First-principles data

cubic ScTiFeCo [F-43m, No. 216] was studied in DFT (r2SCAN), where its Co 3d electron count per atom (filled states) equals 7.9 and its centroid of the occupied Co 3d PDOS (EF = 0) equals -2.02 eV.